DFT results

We ran r2SCAN+U on NiAs₂O₄ (P4₂/mbc) (remark: without LO-TO splitting) and found that its highest-frequency Γ mode without LO–TO splitting is 826 1/cm.